Computed values

At the r2SCAN+rVV10 level, monoclinic Ba7B4S13 (space group C2/c) shows a stiffness coefficient c11 of 71.3 GPa, a stiffness coefficient c12 of 22.0 GPa, a stiffness coefficient c13 of 21.7 GPa, a stiffness coefficient c22 of 64.2 GPa, a stiffness coefficient c23 of 22.4 GPa and a stiffness coefficient c33 of 75.6 GPa. At the DFT-r2SCAN level, trigonal Ba3ScZr2O9 (space group P-3m1) shows a stiffness coefficient c11 of 258 GPa, a stiffness coefficient c12 of 88.8 GPa, a stiffness coefficient c13 of 97.4 GPa, a stiffness coefficient c33 of 252 GPa, a stiffness coefficient c44 of 92.8 GPa and a stiffness coefficient c14 of -11.2 GPa. According to r2SCAN+rVV10, MnInAlTe4 (space group I-4) has a stiffness coefficient c11 of 41.9 GPa, a stiffness coefficient c12 of 19.2 GPa, a stiffness coefficient c13 of 26.3 GPa, a stiffness coefficient c33 of 44.7 GPa, a stiffness coefficient c44 of 22.7 GPa and a stiffness coefficient c66 of 18.0 GPa. According to r2SCAN+U, triclinic La4NiCo3O12 (space group P-1) has a stiffness coefficient c24 of 0.4 GPa, a stiffness coefficient c25 of -4.0 GPa, a stiffness coefficient c26 of -3.9 GPa, a stiffness coefficient c34 of -3.9 GPa, a stiffness coefficient c35 of 2.6 GPa and a stiffness coefficient c36 of -1.6 GPa. At the DFT-r2SCAN level, triclinic Ca4SiN4 (space group P-1) shows a stiffness coefficient c24 of 16.4 GPa, a stiffness coefficient c25 of 19.0 GPa, a stiffness coefficient c26 of 12.4 GPa, a stiffness coefficient c34 of -18.6 GPa, a stiffness coefficient c35 of -23.3 GPa and a stiffness coefficient c36 of 5.7 GPa. At the DFT-r2SCAN level, Zr4Ag (space group C2/m) shows a stiffness coefficient c11 of 149 GPa, a stiffness coefficient c12 of 65.5 GPa, a stiffness coefficient c13 of 72.3 GPa, a stiffness coefficient c22 of 155 GPa, a stiffness coefficient c23 of 82.4 GPa and a stiffness coefficient c33 of 143 GPa. At the DFT-r2SCAN level, orthorhombic DyIr2B2 (space group Fddd) shows a stiffness coefficient c44 of 44.3 GPa, a stiffness coefficient c55 of 103 GPa and a stiffness coefficient c66 of 80.7 GPa. According to r2SCAN+U, ilmenite-type MnGeO3 (space group R-3) has a stiffness coefficient c11 of 344 GPa, a stiffness coefficient c12 of 154 GPa, a stiffness coefficient c13 of 106 GPa, a stiffness coefficient c33 of 264 GPa, a stiffness coefficient c44 of 46.6 GPa and a stiffness coefficient c14 of 14.2 GPa. At the r2SCAN+rVV10 level, triclinic C10H23NOZn (space group P-1) shows a stiffness coefficient c45 of 1.5 GPa, a stiffness coefficient c46 of 0.6 GPa and a stiffness coefficient c56 of 1.4 GPa. According to r2SCAN+rVV10, monoclinic PtGeTe4 (space group C2/m) has a stiffness coefficient c46 of -14.0 GPa. According to DFT-r2SCAN, monoclinic Ta3S4 (space group C2/m) has a stiffness coefficient c44 of 84.1 GPa, a stiffness coefficient c55 of 87.3 GPa, a stiffness coefficient c66 of 77.2 GPa, a stiffness coefficient c15 of -9.7 GPa, a stiffness coefficient c25 of 27.2 GPa and a stiffness coefficient c35 of 25.6 GPa. According to DFT-r2SCAN, orthorhombic BaCu3Zn2 (space group Cmcm) has a stiffness coefficient c11 of 106 GPa, a stiffness coefficient c12 of 45.1 GPa, a stiffness coefficient c13 of 41.6 GPa, a stiffness coefficient c22 of 99.5 GPa, a stiffness coefficient c23 of 61.5 GPa and a stiffness coefficient c33 of 98.6 GPa. At the DFT-r2SCAN level, Sr3Ag3Zn8 (space group Immm) shows a stiffness coefficient c44 of 23.5 GPa, a stiffness coefficient c55 of 19.7 GPa and a stiffness coefficient c66 of 33.5 GPa. According to DFT-r2SCAN, MoSi2-type Ti2Pd has a stiffness coefficient c11 of 242 GPa, a stiffness coefficient c12 of 100 GPa, a stiffness coefficient c13 of 127 GPa, a stiffness coefficient c33 of 182 GPa, a stiffness coefficient c44 of 87.4 GPa and a stiffness coefficient c66 of 69.9 GPa. At the DFT-r2SCAN level, orthorhombic Ca2BiVO6 (space group Cmc2_1) shows a stiffness coefficient c11 of 139 GPa, a stiffness coefficient c12 of 26.4 GPa, a stiffness coefficient c13 of 52.6 GPa, a stiffness coefficient c22 of 85.3 GPa, a stiffness coefficient c23 of 47.8 GPa and a stiffness coefficient c33 of 188 GPa. At the DFT-r2SCAN level, monoclinic Sr3In2Sn4 (space group C2/m) shows a stiffness coefficient c11 of 49.7 GPa, a stiffness coefficient c12 of 38.3 GPa, a stiffness coefficient c13 of 20.7 GPa, a stiffness coefficient c22 of 81.0 GPa, a stiffness coefficient c23 of 16.8 GPa and a stiffness coefficient c33 of 70.6 GPa. According to DFT-r2SCAN, triclinic Ag4In5Ga2 (space group P-1) has a stiffness coefficient c11 of 106 GPa, a stiffness coefficient c12 of 47.6 GPa, a stiffness coefficient c13 of 43.0 GPa, a stiffness coefficient c22 of 67.7 GPa, a stiffness coefficient c23 of 51.1 GPa and a stiffness coefficient c33 of 103 GPa. According to DFT-r2SCAN, hexagonal BaGeO3 (space group P-62m) has a stiffness coefficient c11 of 72.0 GPa, a stiffness coefficient c12 of 32.4 GPa, a stiffness coefficient c13 of 41.8 GPa, a stiffness coefficient c33 of 193 GPa and a stiffness coefficient c44 of 24.4 GPa. According to r2SCAN+rVV10, rhombohedral HfTe2 (space group R-3m) has a stiffness coefficient c11 of 77.0 GPa, a stiffness coefficient c12 of 14.6 GPa, a stiffness coefficient c13 of 8.0 GPa, a stiffness coefficient c33 of 34.0 GPa, a stiffness coefficient c44 of 5.3 GPa and a stiffness coefficient c14 of -0.9 GPa. According to r2SCAN+rVV10, Ba2YScTe5 (space group Cmc21) has a stiffness coefficient c11 of 59.9 GPa, a stiffness coefficient c12 of 22.6 GPa, a stiffness coefficient c13 of 27.9 GPa, a stiffness coefficient c22 of 82.2 GPa, a stiffness coefficient c23 of 21.9 GPa and a stiffness coefficient c33 of 45.5 GPa. According to DFT-r2SCAN, tetragonal Ta3In (space group P4/mmm) has a stiffness coefficient c11 of 256 GPa, a stiffness coefficient c12 of 150 GPa, a stiffness coefficient c13 of 122 GPa, a stiffness coefficient c33 of 234 GPa, a stiffness coefficient c44 of 101 GPa and a stiffness coefficient c66 of 108 GPa. At the DFT-r2SCAN level, MgHf2In3 (space group Cmmm) shows a stiffness coefficient c11 of 153 GPa, a stiffness coefficient c12 of 56.8 GPa, a stiffness coefficient c13 of 73.0 GPa, a stiffness coefficient c22 of 162 GPa, a stiffness coefficient c23 of 50.1 GPa and a stiffness coefficient c33 of 137 GPa. According to r2SCAN+rVV10, rhombohedral AgIn3Sn2Se8 (space group R3m) has a stiffness coefficient c11 of 74.4 GPa, a stiffness coefficient c12 of 55.2 GPa, a stiffness coefficient c13 of 47.3 GPa, a stiffness coefficient c33 of 54.8 GPa, a stiffness coefficient c44 of 11.3 GPa and a stiffness coefficient c14 of 7.9 GPa. According to DFT-r2SCAN, monoclinic Ti4V2Al3C3 (space group C2/c) has a stiffness coefficient c44 of 132 GPa, a stiffness coefficient c55 of 133 GPa, a stiffness coefficient c66 of 130 GPa, a stiffness coefficient c15 of -0.8 GPa, a stiffness coefficient c25 of -0.4 GPa and a stiffness coefficient c35 of 0.8 GPa. At the DFT-r2SCAN level, Ba2Pd3AuGe4 (space group P-4m2) shows a stiffness coefficient c11 of 129 GPa, a stiffness coefficient c12 of 46.5 GPa, a stiffness coefficient c13 of 64.9 GPa, a stiffness coefficient c33 of 102 GPa, a stiffness coefficient c44 of 38.0 GPa and a stiffness coefficient c66 of 15.4 GPa. At the DFT-r2SCAN level, tetragonal Ti8NiAu3 (space group P4/mmm) shows a stiffness coefficient c11 of 234 GPa, a stiffness coefficient c12 of 79.6 GPa, a stiffness coefficient c13 of 130 GPa, a stiffness coefficient c33 of 176 GPa, a stiffness coefficient c44 of 91.2 GPa and a stiffness coefficient c66 of 49.6 GPa. According to r2SCAN+U, Sr2MnGaO5 (space group Ima2) has a stiffness coefficient c11 of 183 GPa, a stiffness coefficient c12 of 106 GPa, a stiffness coefficient c13 of 92.1 GPa, a stiffness coefficient c22 of 195 GPa, a stiffness coefficient c23 of 67.4 GPa and a stiffness coefficient c33 of 226 GPa. According to DFT-r2SCAN, orthorhombic SrGaO(BO3) (space group Pbam) (remark: elastically unstable) has a stiffness coefficient c44 of 19.0 GPa, a stiffness coefficient c55 of -0.7 GPa and a stiffness coefficient c66 of 16.2 GPa. According to DFT-r2SCAN, tetragonal Sr2MgPd4Sb3 (space group P-4m2) has a stiffness coefficient c11 of 126 GPa, a stiffness coefficient c12 of 37.9 GPa, a stiffness coefficient c13 of 71.5 GPa, a stiffness coefficient c33 of 112 GPa and a stiffness coefficient c66 of 21.5 GPa. According to DFT-r2SCAN, rhombohedral ZnGeAs2 (space group R3m) has a stiffness coefficient c11 of 115 GPa, a stiffness coefficient c12 of 57.3 GPa, a stiffness coefficient c13 of 29.6 GPa, a stiffness coefficient c33 of 126 GPa, a stiffness coefficient c44 of 32.6 GPa and a stiffness coefficient c14 of -8.0 GPa. At the DFT-r2SCAN level, monoclinic Li5TaO5 (space group C2/m) shows a stiffness coefficient c44 of 60.8 GPa, a stiffness coefficient c55 of 56.4 GPa, a stiffness coefficient c66 of 92.8 GPa, a stiffness coefficient c15 of 1.4 GPa, a stiffness coefficient c25 of 16.6 GPa and a stiffness coefficient c35 of -12.4 GPa. According to DFT-r2SCAN, Hf3Cu4Sn2 (space group P-62m) has a stiffness coefficient c11 of 203 GPa, a stiffness coefficient c12 of 95.7 GPa, a stiffness coefficient c13 of 99.2 GPa, a stiffness coefficient c33 of 209 GPa and a stiffness coefficient c44 of 85.4 GPa.